Simulation summary

r²SCAN+U and HSE06 predicts that BaSrMnO4 (#107) has a static dielectric constant of 33.1.
r2SCAN meta-GGA gives MgZn4Te5 (I-4m2) a static dielectric constant of 9.8.
HSEsol gives CaSm2Se4 (I-42d) a static dielectric constant of 19.4.
r2SCAN meta-GGA gives Cs2NaInH6 (#225) (pressurized to 4.5 GPa) a static dielectric constant of 8.2.
GGA-PBEsol gives KAgCdS2 (#13) a static dielectric constant of 9.8.
r2SCAN meta-GGA gives LiNdTiO4 (#129) a static dielectric constant of 22.0.
r2SCAN meta-GGA predicts that gallium antimonate (#109) has a static dielectric constant of 11.9.
r2SCAN meta-GGA predicts that Ca4ScGa5O13 (I-4) (remark: doubtful: the cells may differ in a second way, such as a distortion that only some of them made, so their differences needn't come from the stated change) has a static dielectric constant of 8.1.
r2SCAN meta-GGA gives tribarium tungstate (#12) a static dielectric constant of 28.5.
r²SCAN and HSE06 gives SrZnIrO5 (#15) a static dielectric constant of 23.7.
r²SCAN+D3(BJ) predicts that ordered Ga0.75Al0.25P0.5As0.5 (#25) (pressurized to 1 GPa) has a static dielectric constant of 11.4.
GGA-PBEsol gives ordered CuTa0.5Nb0.5O3 (#12) a static dielectric constant of 15.6.
GGA-PBEsol gives CsVCl6 (R-3) (remark: doubtful) a static dielectric constant of 12.8.
PBEsol+U gives Cu5Sc5O13 (#1) a static dielectric constant of 30.4.
r²SCAN+U and HSE06 gives NiSeO3 (Pnma) a static dielectric constant of 9.3.
r2SCAN meta-GGA predicts that NaAgCaPbCl6 (R3) has a static dielectric constant of 9.4.
r2SCAN meta-GGA gives Cd2Zr3O8 (#12) (uniaxial strain ε = -2.4% along [001]) a static dielectric constant of 18.2.
r2SCAN meta-GGA predicts that tetragonal potassium azide has a static dielectric constant of 5.2. Experiment gives KN3 (I4/mcm) a static permittivity of 6.9.
r2SCAN meta-GGA predicts that Sr2NF (Fd-3m) has a static dielectric constant of 21.0.
r2SCAN meta-GGA predicts that Sr4PdTi3O12 (#2) has a static dielectric constant of 238.0.
r²SCAN and r²SCAN+rVV10 gives BiAlSe3 (#40) a static dielectric constant of 15.3.
r2SCAN meta-GGA gives CaAl2O(BO3)2 (R-3c) a static dielectric constant of 5.5.
r2SCAN meta-GGA gives cesium niobate (#14) a static dielectric constant of 12.6.
r²SCAN+U and HSE06 predicts that Ba3Fe3TaSi2O14 (P321) has a static dielectric constant of 13.5.
r2SCAN meta-GGA predicts that AgMgAsS4 (I-4) has a static dielectric constant of 8.2.
r2SCAN meta-GGA predicts that SrY2S4 (Pnma) has a static dielectric constant of 15.6.
r2SCAN meta-GGA gives c-hafnium(IV) nitride (uniaxial strain ε = +1.5% along [110]) a static dielectric constant of 42.5. Experimentally, Hf3N4 (amorphous) has a static permittivity of 30 (film, grown by atomic layer deposition).
GGA-PBEsol gives Y3Sc2In2N7 (#166) (remark: doubtful) a static dielectric constant of 56.4.
r2SCAN meta-GGA gives strontium zinc oxide (#152) a static dielectric constant of 14.3.
r²SCAN+U and HSE06 predicts that CrMoO3 (#148) has a static dielectric constant of 11.5.
r²SCAN and r²SCAN+rVV10 gives Cs2Mg(SCN)4·2H2O (#15) a static dielectric constant of 5.5.
r2SCAN meta-GGA gives AgScV2O7 (#5) a static dielectric constant of 14.2.